K2BePo2 in Ibam / r2SCAN+rVV10 / energy spacing of the two uppermost valence bands: 0.00 eV